DFT results

ScReGa in P4/nmm, No. 129 was studied in GGA-PBE, where its cell volume V (Z = 2) equals 105.5 Å³. Within LDA, ZrNbN₂ in I4₁/amd, No. 141 is found to have a unit-cell volume (Z = 4) of 175.3 Å³. SnAsS in P-1, No. 2 was studied in r2SCAN+rVV10, where its unit cell volume equals 163.4 Å³ and its number of formula units Z equals 2. ThVS₃ in Pnma, No. 62 was studied in r²SCAN, where its conventional cell volume equals 409.4 Å³ and its number of atoms in the cell equals 20. CaAgAs in P-62m, No. 189 was studied in r²SCAN, where its volume of the unit cell (Z = 3) equals 192.9 Å³ and its volume per atom equals 21.43 Å³. C15 ZrCr₂ in Fd-3m, No. 227 was studied in LAK, where its unit cell volume equals 374.0 Å³ and its number of formula units Z equals 8. CeNiAs in P-6m2 was studied in r²SCAN, where its volume of the conventional unit cell equals 58.38 Å³ and its number of atoms in the cell equals 3. B20 nickel monosilicide was studied in AM05, where its cell volume V equals 88.68 Å³ and its number of atoms in the cell equals 8. Within PET-MAD-S 1.6 (machine-learned potential), Y₄P₂S₃ in P-43m, No. 215 is found to have a conventional cell volume of 266.2 Å³ and a number of formula units Z of 1. Within GGA-PBE, HfNiGa in P-62m, No. 189 is found to have a cell volume of 140.1 Å³, a number of atoms in the cell of 9 and a volume per atom of 15.57 Å³. Within HSE, CaPt₃Al₂ in P6/mmm, No. 191 is found to have a cell volume V (6 atoms) of 105.8 Å³. Within r²SCAN, NiYb in Pnma, No. 62 is found to have a unit cell volume of 156.9 Å³ and a number of formula units Z of 4.